Simulation summary

RbNa3Mg4F12 (R3) by r²SCAN (remark: without LO-TO splitting) => highest zone-center phonon 548 cm⁻¹
clausthalite (PbSe) by PET-OMAD-S (machine-learned potential) (remark: without LO-TO splitting) => highest zone-center phonon 50 cm⁻¹; vs experiment: zone-centre TO phonon = 44 cm⁻¹ (300 K)
CsCl-type InRh by SevenNet-0 (machine-learned potential) (remark: without LO-TO splitting) => highest zone-center phonon 149 cm⁻¹
Li2MgO2 (P-3m1) by PBE+D3(BJ) (remark: without LO-TO splitting) => highest zone-center phonon 622 cm⁻¹